Calculated properties

Formula	Space group	Method	Result
normal spinel magnesium aluminum oxide	-	HSE06	cell volume V (Z = 8) 527.3 Å³
hexagonal Pd2Sn3	P63/mmc	SevenNet-l3i5 (machine-learned potential)	cell volume V 222.4 Å³; number of formula units Z 2
monoclinic Rb2Hg2ThI6	C2/m	r2SCAN+rVV10	cell volume V (22 atoms) 1018 Å³
hexagonal tantalum diboride	-	rev-vdW-DF2	cell volume V 27.34 Å³; number of atoms in the cell 3